First-principles data

| compound | method | remark | result |
|---|---|---|---|
| WSe2, doped with 10^17.5 cm⁻³ As, grown at 1025 °C with anion share 0.25 | VASP (PBEsol) | - | log₁₀ of the hole density in cm⁻³ 17.37; acceptor level E_A 0.0789 eV; supersaturation in energy terms -0.776 eV |
| 4H-SiC, doped with 10^18.75 cm⁻³ Al, grown at 1900 °C with anion share 1 | HSE06 defect energies in mass action | - | log₁₀ of the hole density in cm⁻³ 17.61; log10 of the compensating charge concentration in cm⁻³ 13.72; supersaturation in energy terms -0.958 eV |
| BAs containing 10^18.4 Be atoms/cm³, grown at 900 °C and anion richness 1 (0 = anion-poor, 1 = anion-rich) | Our DFT code (r2SCAN) | - | log₁₀ of the hole density in cm⁻³ 18.27; supersaturation in energy terms -0.503 eV |
| WSe2, doped with 10^19 cm⁻³ Nb, grown at 1000 °C with anion share 0.7 | HSE06 defect energies with mass action | - | log₁₀ of the hole density in cm⁻³ 18.17; log10 of the solubility limit in cm⁻³ 20.96; supersaturation in energy terms -1.10 eV |
| SnSe containing 10^17.5 Li atoms/cm³, grown at 450 °C and anion richness 1 (0 = anion-poor, 1 = anion-rich) | Our DFT code (r2SCAN) | - | log₁₀ of the hole density in cm⁻³ 19.88; log10 of the compensating charge concentration in cm⁻³ 12.87; supersaturation in energy terms -0.391 eV |
| SnS containing 10^19.3 Na atoms/cm³, grown at 420 °C and anion richness 1 (0 = anion-poor, 1 = anion-rich) | Our DFT code (r2SCAN) | - | log₁₀ of the hole density in cm⁻³ 19.88; acceptor level E_A 0.00141 eV; log10 of the compensating charge concentration in cm⁻³ 12.37; supersaturation in energy terms -0.260 eV |
| crystal of GaP with magnesium doping of 10^18.3 per cm³, thermally annealed at 550 °C following 720 °C growth at anion share 0.9 under hydrogen at 10^−1 bar | VASP (PBEsol with hybrid band edges) | - | log₁₀ of the hole density in cm⁻³ 17.82; log10 of the compensating charge concentration in cm⁻³ 18.01; supersaturation in energy terms 0.514 eV |
| WS2 containing 10^20.7 Nb atoms/cm³, grown at 1100 °C and anion richness 0.88 (0 = anion-poor, 1 = anion-rich) | HSE06 defect energies with mass action | - | log₁₀ of the hole density in cm⁻³ 20.70; supersaturation in energy terms -0.00297 eV |
| CuInSe2:Li ([Li] = 10^18 cm⁻³, growth temperature 450 °C, anion share 1, Cu share 0.75) | HSE with 33% exact exchange | - | log₁₀ of the hole density in cm⁻³ 18.27; acceptor level E_A 0.0386 eV; log10 of the compensating charge concentration in cm⁻³ 14.72; supersaturation in energy terms -0.538 eV |
| Ge:Ga (N_Ga = 10^20.06 cm⁻³, T_growth = 900 °C) | HSE (25% exact exchange in Si, 33% in Ge) defect energies in mass action | - | log₁₀ of the hole density in cm⁻³ 20.06; log10 of the solubility limit in cm⁻³ 20.72 |
| WSe2–MoSe2 alloy (10% MoSe2) doped with Nb to 10^20.6 cm⁻³ and grown at 1100 °C at anion share 0.6 | VASP (PBEsol with hybrid band edges) | - | log₁₀ of the hole density in cm⁻³ 20.60; log10 of the solubility limit in cm⁻³ 20.85; supersaturation in energy terms -0.164 eV |
| WS2 incorporating 20% MoS2 and 10^20.56 tantalum atoms per cm³, grown at 1100 °C with anion share 0.6 under a hydrogen pressure of 10^−4 bar and subsequently heat-treated at 675 °C | HSE06 defect energies with mass action | hydrogen from H2 or its compound with the anion, whichever gives it the lower chemical potential | log₁₀ of the hole density in cm⁻³ 20.56; supersaturation in energy terms -0.144 eV |
| SnS, doped with 10^19.2 cm⁻³ Tl, grown at 450 °C with anion share 1 | Our DFT code (r2SCAN) | - | log₁₀ of the hole density in cm⁻³ 19.94; log10 of the compensating charge concentration in cm⁻³ 13.82 |
| GaAs containing 10^18.24 Zn atoms/cm³, grown at 420 °C and anion richness 0.6 (0 = anion-poor, 1 = anion-rich) | HSE (33% exact exchange) defect energies in mass action | - | log₁₀ of the hole density in cm⁻³ 18.19; supersaturation in energy terms -0.224 eV |
| Si, doped with 10^20 cm⁻³ Ga and 10^16 cm⁻³ Sb, grown at 900 °C with 10^−1 bar of hydrogen, annealed at 300 °C | Our DFT code (r2SCAN) | - | log₁₀ of the hole density in cm⁻³ 20.00; log10 of the solubility limit in cm⁻³ 20.09; supersaturation in energy terms -0.0435 eV |
| GaAs containing 10^19.7 Zn atoms/cm³, grown at 550 °C and anion richness 0.42 (0 = anion-poor, 1 = anion-rich) | VASP (PBEsol with hybrid band edges) | - | log₁₀ of the hole density in cm⁻³ 19.59; acceptor level E_A 0.0223 eV; supersaturation in energy terms 0.159 eV |
| CdTe, doped with 10^18.3 cm⁻³ Li, grown at 1000 °C with anion share 0.3 | HSE (33% exchange) defect energies with mass action | - | log₁₀ of the hole density in cm⁻³ 17.20; log10 of the compensating charge concentration in cm⁻³ 17.94; log10 of the solubility limit in cm⁻³ 21.22; supersaturation in energy terms -0.619 eV |
| Si, doped with 10^16.7 cm⁻³ Ga, grown at 1100 °C | VASP (PBEsol with hybrid band edges) | - | log₁₀ of the hole density in cm⁻³ 16.68 |
| CuGaO2:Mg ([Mg] = 10^19.5 cm⁻³, growth temperature 625 °C, anion share 0.5, Cu share 1) | Our DFT code (r2SCAN) | - | log₁₀ of the hole density in cm⁻³ 18.90; acceptor level E_A 0.452 eV; supersaturation in energy terms -0.715 eV |
| SnO containing 10^19.6 Na atoms/cm³, grown at 495 °C and anion richness 1 (0 = anion-poor, 1 = anion-rich) | VASP (PBEsol with hybrid band edges) | - | log₁₀ of the hole density in cm⁻³ 19.47; log10 of the compensating charge concentration in cm⁻³ 15.28 |
| InP, doped with 10^16.95 cm⁻³ Mg, grown at 850 °C with anion share 0.7 | HSE (33% exact exchange) defect energies in mass action | - | log₁₀ of the hole density in cm⁻³ 16.93; log10 of the compensating charge concentration in cm⁻³ 13.67; supersaturation in energy terms -0.624 eV |
| ZnTe, doped with 10^17.5 cm⁻³ As, grown at 500 °C with anion share 0 | VASP (PBEsol with hybrid band edges) | - | log₁₀ of the hole density in cm⁻³ 17.41; acceptor level E_A 0.0495 eV; log10 of the solubility limit in cm⁻³ 18.24; supersaturation in energy terms -0.218 eV |
| GaP with 25% InP, doped with 10^19.3 cm⁻³ Be, grown at 1000 °C with anion share 0.5 and 10^−1 bar of hydrogen, annealed at 475 °C | Our DFT code (r2SCAN) | - | log₁₀ of the hole density in cm⁻³ 19.30; log10 of the compensating charge concentration in cm⁻³ 14.12; log10 of the solubility limit in cm⁻³ 19.97; supersaturation in energy terms -0.347 eV |
| ZnTe, doped with 10^20.2 cm⁻³ As, grown at 700 °C with anion share 0.1 | VASP (PBEsol with hybrid band edges) | - | log₁₀ of the hole density in cm⁻³ 19.87; acceptor level E_A 0.0495 eV; log10 of the compensating charge concentration in cm⁻³ 19.86; supersaturation in energy terms 0.417 eV |